- InAl3P2As2 (space group R3m), +2% biaxial strain in the (0001) plane: r2SCAN strain normal to the (0001) plane -0.990 %
- In4P2AsSb (space group P3m1), -3% (0001) biaxial strain: r2SCAN strain normal to the (0001) plane 1.684 %
- CaScCu2Pb2 intermetallic (space group P-3m1), +1% (0001) biaxial strain: r2SCAN strain normal to the (0001) plane -1.721 %
- Cd7ZnSeTe7 (space group R3m), -1% (0001) biaxial strain: r2SCAN strain normal to the (0001) plane 0.795 %